DFT results

BaMoCl6 (R-3) by r²SCAN+U+rVV10 → quadrupole coupling size (Mo) 8.09 MHz, highest NQR line (Mo) 2.43 MHz, field gradient Vzz (Cl) 11.8 ×10²¹ V/m², field gradient's asymmetry (Cl) 0.14, quadrupole coupling size (Cl) 23.4 MHz, highest NQR line (Cl) 11.7 MHz
LaOI (P4/nmm) by r²SCAN+rVV10 → quadrupole coupling size (O) 0.231 MHz, highest NQR line (O) 0.069 MHz, field gradient Vzz (I) -4.01 ×10²¹ V/m², field gradient's asymmetry (I) 0.00, quadrupole coupling size (I) 66.7 MHz, highest NQR line (I) 20.0 MHz